[LDA] GeSi2N4 (Pm): volume of the conventional unit cell (14 atoms) = 152.0 Å³, volume per atom = 10.85 Å³
[PBEsol] willemite-II Si3N4 (I-43d): cell volume = 269.2 Å³, number of formula units Z = 4
[HSE06+D3] BiOF (R-3m): unit cell volume (hexagonal axes, Z = 6) = 276.1 Å³, volume per atom = 15.34 Å³
[r2SCAN] GaMg2SbN4 (Pmn2_1): cell volume V = 205.4 Å³, number of formula units Z = 2
[PBEsol] Ga2NAs (R3m): cell volume V (hexagonal axes, Z = 3) = 204.3 Å³
[HSE06] CaB4O7 (Pmn21): volume of the unit cell = 193.9 Å³, number of formula units Z = 2
[LDA] 2H delafossite InAgO2: conventional cell volume = 112.6 Å³, number of atoms in the cell = 8
[MACE-MPA-0 (machine-learned potential)] HfPt2NiGe2 (P-4m2): unit cell volume (6 atoms) = 99.01 Å³, volume per atom = 16.50 Å³
[PBEsol] PtNiCo2B2 (Fmm2): unit-cell volume = 224.5 Å³, number of atoms in the cell = 24
[PBE] Dy4CoCd (F-43m): cell volume V (96 atoms) = 2414 Å³
[r2SCAN] NaO (Pm-3m): unit-cell volume = 21.84 Å³, number of atoms in the cell = 2
[r2SCAN+rVV10] ScMoO4 (P-1): unit-cell volume (Z = 2) = 136.4 Å³, volume per atom = 11.37 Å³